monoclinic Ag4AuSb (No. 6) by r²SCAN → imaginary dielectric function ε2 (interband only) at 3 eV 8.7, imaginary dielectric function ε2 (interband only) at 5 eV 4.3
rhombohedral FeNi3 (No. 166) by r²SCAN → imaginary dielectric function ε2 (interband only) at 3 eV 13, imaginary dielectric function ε2 (interband only) at 5 eV 5.1
rhombohedral CaC6 by r²SCAN → imaginary dielectric function ε2 (interband only) at 0.5 eV 29, imaginary dielectric function ε2 (interband only) at 0.75 eV 6.8, imaginary dielectric function ε2 (interband only) at 1 eV 3.9, imaginary dielectric function ε2 (interband only) at 1.25 eV 2.8, imaginary dielectric function ε2 (interband only) at 1.5 eV 3.1, imaginary dielectric function ε2 (interband only) at 2 eV 1.8
orthorhombic Sc4PtGe3 (No. 25) by r²SCAN → imaginary dielectric function ε2 (interband only) at 0.5 eV 45, imaginary dielectric function ε2 (interband only) at 0.75 eV 42, imaginary dielectric function ε2 (interband only) at 1 eV 35, imaginary dielectric function ε2 (interband only) at 1.25 eV 25, imaginary dielectric function ε2 (interband only) at 1.5 eV 22, imaginary dielectric function ε2 (interband only) at 2 eV 17